Calculated properties

Q: What does r2SCAN meta-GGA give for InSe2 (Cmcm)?
A: The reflectance (450 nm) is 37 %, the reflectance (550 nm) is 32 %, the reflectance (633 nm) is 32 % and the reflectance (650 nm) is 32 %.